rhombohedral YAu₄GaAl₂ (R3̄m); r²SCAN; calculated Eg 0.00 eV
scrutinyite (PbO₂), F(O) defect, 1 of 16 replaced; r2SCAN+rVV10; energy of substitution -2.02 eV
tetragonal Ga₂AlAs₃ (I4̄m2), (001) in-plane biaxial strain of -1.2%; MS2; E(ε) − E(0) 2.517 meV atom⁻¹; mean in-plane stress (negative in compression) -1.597 GPa
orthorhombic ZnAl₂GeN₄ (Pmn2₁), wavelength: 193, thickness: 2000, diameter: 80, bias: 5, gap: HSE06, bands: semilocal; AMSET (on r2SCAN's bands); μn (photodiode) 773.9 cm²/Vs; hole mobility in the photodiode 38.1 cm²/Vs